Simulation summary

## Zn2SiO4 (I-42d)
HSEsol results
conventional cell volume: 311.1 Å³
number of formula units Z: 4

## BaPdInGa (R3m)
SevenNet-l3i5 (machine-learned potential) results
conventional cell volume (hexagonal axes): 331.4 Å³
number of atoms in the cell: 12

## Mg₄Pt₃Zn (P4/mmm)
PET-OMat-S (machine-learned potential) results
conventional cell volume: 130.0 Å³
number of formula units Z: 1

## Li₂MoOF₅ (Cm)
PET-OMat-S (machine-learned potential) results
conventional cell volume (18 atoms): 201.1 Å³

## Zr₂N₂Se (P3̄m1)
r2SCAN+rVV10 results
conventional cell volume: 76.20 Å³
number of atoms in the cell: 5
volume per atom: 15.24 Å³

## Zr2Au3 (P4/nmm)
HSE12s results
conventional cell volume (10 atoms): 191.4 Å³
volume per atom: 19.14 Å³

## Ga₂Al₂Te₃S₃ (Cm)
vdW-DF3-opt2 results
conventional cell volume: 484.8 Å³
number of formula units Z: 2

## Ti₄C₃O (R3̄m)
r²SCAN results
conventional cell volume (hexagonal axes, Z = 3): 242.7 Å³

## V₄O₉ (Pbcn)
r2SCAN+U results
conventional cell volume: 697.3 Å³
number of formula units Z: 4
volume per atom: 13.41 Å³

## MnGe₄ (Fmmm)
MACE-MPA-0 (machine-learned potential) results
conventional cell volume (Z = 4): 348.4 Å³
volume per atom: 17.42 Å³

## Hg₅S₄O₁₄ (P1̄)
rev-vdW-DF2 results
conventional cell volume: 423.4 Å³
number of formula units Z: 1

## Sr₂SeH₂ (I4/mmm)
MACE-MPA-0 (machine-learned potential) results
conventional cell volume: 201.8 Å³
number of atoms in the cell: 10

## Fe (iron) (I4̄3m)
MEAM (force field) results
conventional cell volume (58 atoms): 693.1 Å³

## Na₂LiCrCl₆ (R3)
r2SCAN+U results
conventional cell volume (hexagonal axes, 30 atoms): 652.2 Å³

## BaMg₂PAs (P3m1)
LDA results
conventional cell volume (5 atoms): 124.1 Å³

## In3Ga2AlN6 (Cm)
r2SCAN+D3(BJ) results
conventional cell volume (24 atoms): 314.1 Å³
volume per atom: 13.09 Å³